Simulation summary

| crystal | symmetry | method | remark | result |
|---|---|---|---|---|
| Hg8Cd7VTe8S8 | P1 | r2SCAN+rVV10 | - | volume of the conventional unit cell 941.4 Å³; number of atoms in the cell 32 |
| Zr3TiFe4H4 | Fmm2 | SOGGA11 | - | volume of the conventional unit cell (48 atoms) 546.6 Å³ |
| BiGeTe3 | P-31m | r2SCANh | - | volume of the conventional unit cell 356.8 Å³; number of formula units Z 2 |
| CuZnGa3 | C2/m | r2SCAN | - | volume of the conventional unit cell (Z = 4) 328.8 Å³; volume per atom 16.44 Å³ |
| Cr5Se8 | C2/m | r2SCAN+rVV10 | - | volume of the conventional unit cell (26 atoms) 522.1 Å³ |
| Ni6Au3Zn2Cu | C2/m | PET-OMat-S (machine-learned potential) | - | volume of the conventional unit cell 313.9 Å³; number of formula units Z 2 |
| cubic NbC | - | LDA | - | volume of the conventional unit cell 86.12 Å³; number of atoms in the cell 8 |
| ScPdAgZn | Imm2 | HSE12s | - | volume of the conventional unit cell (Z = 2) 135.7 Å³ |
| Cu4I3Cl | P-43m | GFN1-xTB (tight binding) | - | volume of the conventional unit cell 219.0 Å³; number of formula units Z 1 |
| VOBr2 | Ama2 | r2SCAN+U+rVV10 | - | volume of the conventional unit cell 341.1 Å³; number of formula units Z 4 |
| ZrRu3C | Pm-3m | PET-OMat-S (machine-learned potential) | - | volume of the conventional unit cell 68.44 Å³; number of atoms in the cell 5 |
| GdSb12As11Te36 | Cm | r2SCAN+rVV10 | - | volume of the conventional unit cell 3785 Å³; number of formula units Z 2 |
| PtSiSb2 | Pbcn | r2SCAN+rVV10 | - | volume of the conventional unit cell 698.9 Å³; number of formula units Z 8 |
| TaV3C4 | P-6m2 | MACE-MPA-0 (machine-learned potential) | - | volume of the conventional unit cell (8 atoms) 91.43 Å³; volume per atom 11.43 Å³ |
| La3Au4Sn2 | C2/m | r2SCAN | - | volume of the conventional unit cell (18 atoms) 459.0 Å³ |
| UCoP2 | P4/nmm | r2SCAN | doubtful | volume of the conventional unit cell 128.7 Å³; number of atoms in the cell 8 |
| Mg2ZnO3 | C2/m | PBEsol | - | volume of the conventional unit cell 227.3 Å³; number of formula units Z 4 |
| Li3TaO4 | Pmn21 | r2SCAN | - | volume of the conventional unit cell 179.7 Å³; number of atoms in the cell 16 |
| Dy4VMn3BeB15 | Pm | r2SCAN | - | volume of the conventional unit cell 237.4 Å³; number of formula units Z 1; volume per atom 9.890 Å³ |
| AlB2-type TiB2 | P6/mmm | AM05 | - | volume of the conventional unit cell 25.09 Å³; number of formula units Z 1 |
| Li2BaSnO4 | I-42m | PBEsol | - | volume of the conventional unit cell 220.7 Å³; number of atoms in the cell 16; volume per atom 13.79 Å³ |
| Pd2AgSn | P4/mmm | TM | - | volume of the conventional unit cell 65.80 Å³; number of formula units Z 1 |
| Ba2CrOsO6 | Fm-3m | r2SCAN | - | volume of the conventional unit cell 506.8 Å³; number of atoms in the cell 40 |
| Fe2Ni | Fd-3m | optB86b-vdW | - | volume of the conventional unit cell (24 atoms) 273.3 Å³; volume per atom 11.39 Å³ |